Computed values

At the DFT-r2SCAN level, monoclinic Sr2PtAg3 [Cm] shows an average Bader volume of Sr of 19.5 Å^3, an average Bader volume of Pt of 30.3 Å^3 and an average Bader volume of Ag of 25.5 Å^3.
At the r2SCAN+rVV10 level, monoclinic KGeBrF2 [P21/m] shows a mean Bader charge on potassium atoms of 0.89 e, a mean Bader charge on germanium atoms of 1.31 e, a mean Bader charge on bromine atoms of -0.65 e and a mean Bader charge on fluorine atoms of -0.78 e.